DFT results

Compound, Space group, Method, Remark, Highest zone-center phonon [cm⁻¹]
Ru2GaAl, P4/mmm, LDA, without LO-TO splitting, 333